DFT results

* orthorhombic Al1 Ga1 N1 P1 (Pmc2_1): r2SCAN meta-GGA lowest q = 0 optical phonon frequency ν_opt (minus sign if imaginary) 97.28 cm-1, direction-averaged lattice contribution to the thermal conductivity at 300 K 37.06 W/m·K, average κL at 300 K (isotopically pure) 37.82 W/m·K
* L12 Ni3Pt, dilute Ca impurity: r2SCAN meta-GGA (remark: it replaces Ni; with a chemical potential of -0.05 eV for the replaced atom) solution energy referenced to the solute's elemental chemical potential 0.69 eV
* tetragonal Ge1 Mg1 O6 Te1 (P4_2nm): r2SCAN meta-GGA calculated minimum direct energy gap 1.96 eV
* monoclinic magnesium titanium oxide (MgTi5O10) (P2_1/m): r2SCAN meta-GGA cell volume per atom 11.5 Å3/atom
* monoclinic uranium manganese carbide (U2Mn2C3) (C2/m): r2SCAN meta-GGA ratio of the two largest principal plasma energies (smaller/larger) 0.61, fraction of incident solar radiation absorbed by a flat surface 41 %, visible light transmittance of a film 10 nm thick 20 %, negative of the ratio of the real to the imaginary part of the permittivity at 633 nm 0.01, optical reflectance for 633 nm light 57 %, 633 nm reflectivity contrast between light polarizations 12 points
* hexagonal B3 Ba3 F5 O9 Sr4 (P6_3mc): r2SCAN meta-GGA powder d_eff 0.27 pm/V, maximum SHG coefficient d for parallel pump and harmonic polarizations 0.32 pm/V, Miller's delta 0.043 pm/V
* orthorhombic samarium molybdenum manganese germanide (Sm2MoMn3Ge4) (C222): r2SCAN meta-GGA formation energy from the elements -0.56 eV per atom
* C (Fd-3m), Be on C's site next to O on C's site: r2SCAN meta-GGA lowest energy found at a separation of 2.52 Å relative to the nearest-neighbor pair (charge state 0) 3.34 eV, lowest energy found at a separation of 2.95 Å relative to the nearest-neighbor pair (charge state 0) 3.48 eV, lowest energy found at a separation of 3.56 Å relative to the nearest-neighbor pair (charge state 0) 4.41 eV